Simulation summary

## MgCO3 (Pnma, no. 62), (100) face
band alignment in G0W0 (on r2SCAN's bands) results
ionisation energy of the most stable surface (G₀W₀): 9.55 eV
EA (G0W0, most stable surface): 0.94 eV